monoclinic Na2LiInF6 (P21/c) by r2SCAN => electric field gradient V_zz at Na -0.70 ×10²¹ V/m², EFG asymmetry parameter η at the Na site 0.85, abs(C_Q) for Na 1.76 MHz, highest Na NQR frequency 0.981 MHz, electric field gradient V_zz at Li 0.046 ×10²¹ V/m², EFG asymmetry parameter η at the Li site 0.21
orthorhombic BaSn4Te5 (Immm) by r²SCAN+rVV10 => density ρ 6.07 g cm⁻³
tetragonal Cu2MgGeTe4 (I-42m) by Boltzmann equation in r²SCAN => fraction of the phonon thermal conductivity carried by interband tunneling at 300 K (r2SCAN BTE) 1.32 %, anisotropy factor κ_lat(max)/κ_lat(min) at T = 300 K from the BTE with the r2SCAN meta-GGA 1.24, smallest principal value of the lattice thermal conductivity tensor at 300 K from the Boltzmann transport equation with r²SCAN 5.55 W m⁻¹ K⁻¹, r2SCAN BTE mode-averaged phonon linewidth normalized by frequency at 300 K 1.36 %, average lattice thermal conductivity at 300 K from the Boltzmann transport equation with r2SCAN 6.42 W m⁻¹ K⁻¹
monoclinic C26H12F2N2O4 (P21/c) by rVV10 (remark: doubtful: the cell isn't fully relaxed) => calculated minimum vertical band gap 1.514 eV
triclinic SrWON2 (P1), antisite strontium on the tungsten sublattice, 1a position with (x, y, z) = (0.64, 0.62, 0.11) by r²SCAN with HSE06 band edges (remark: further charges may be stable) => zero-phonon line energy E_ZPL for capture of an electron by the defect with charge 0 0.86 eV, Franck–Condon shift for electron capture at charge 0 0.56 eV, average phonon energy ⟨ħω⟩ for electron trapping at a defect of charge 0 98 meV, classical nonradiative multiphonon (NMP) barrier for electron capture in charge state 0 0.04 eV
orthorhombic Sr4In3Ge (Amm2) by r2SCAN => RMS Fermi velocity v_F,rms 2.05 10⁵ m/s, Drude plasma frequency for E ∥ a 0.28 eV, plasma frequency along the b axis 0.67 eV, plasma frequency for light polarized along c 0.47 eV
monoclinic Rb5AgC2O6F2 (Pm) by HISS+SOC => cell volume per atom 18.6 Å³ per atom
triclinic KHC4O4Cl2 (P1) by r2SCAN (remark: signs depend on the cell's orientation) => e31 -0.15 C/m2, e32 -0.15 C/m2, e33 -0.32 C/m2, e34 -0.05 C/m2, e35 0.00 C/m2, e36 -0.03 C/m2
monoclinic Hf3Cu4Si4 (C2/m), neutral antisite copper on the hafnium sublattice (6-fold site), 33-atom simulation cell by r2SCAN => mean radial shift ⟨Δr⟩ of the defect's first neighbours (negative if inward) -0.034 Å, displacement d_max of the most displaced host atom 0.089 Å
monoclinic Sr2GaGeP (P21/m), hole-type charge carriers by HSE06 + spin-orbit coupling => maximum power factor divided by relaxation time at 300 K 4.7 ×10¹⁰ W/(m K² s), maximum power factor divided by relaxation time at 600 K 13 ×10¹⁰ W/(m K² s), maximum power factor divided by relaxation time at 900 K 20 ×10¹⁰ W/(m K² s)
trigonal CrPaSiO6 (P-31c) by r²SCAN+U => AFM–PM transition temperature T_N 4.9 K, mean-field transition temperature T_MF 7.3 K, paramagnetic Curie temperature θ_p 1.1 K, bandwidth of the spin-wave dispersion 1.6 meV, maximum spin wave speed c_max 0.34 km/s
P42/mnm IrO2(110) on Pnma SrIn2O4(001) by r²SCAN+rVV10 => minimum distance across the interface d_min 1.90 Å, interface dipole 1.68 eV
orthorhombic ScOsGe2 (Pbam) by r2SCAN => Ge 4p PDOS per atom integrated over occupied states 2.9, band center ε_4p − E_F of occupied Ge states -3.84 eV
B2CS (I-42d), interstitial C by r²SCAN with HSE06 band edges (remark: further charges may be stable) => zero-phonon line energy E_ZPL for capture of an electron by the defect with charge +1 1.32 eV, Franck–Condon shift for electron capture at charge +1 0.32 eV, average phonon energy ⟨ħω⟩ for electron trapping at a defect of charge +1 104 meV, Huang–Rhys factor (lower bound) for electron capture in the +1 charge state 3.1, classical nonradiative multiphonon (NMP) barrier for electron capture in charge state +1 0.78 eV, free-to-bound emission peak (radiative electron capture, initial q = +1) 1.00 eV
LuRu2 (P63/mmc) by r2SCAN => μ_0M_s 0.048 T, spin polarisation at the Fermi level -11 %
NiIr3Ga4 (I4/mmm) by r2SCAN => 11 component of the elastic stiffness tensor in Voigt notation 312 GPa, 12 component of the elastic stiffness tensor in Voigt notation 174 GPa, 13 component of the elastic stiffness tensor in Voigt notation 185 GPa, 33 component of the elastic stiffness tensor in Voigt notation 225 GPa, 44 component of the elastic stiffness tensor in Voigt notation 75.6 GPa, 66 component of the elastic stiffness tensor in Voigt notation 121 GPa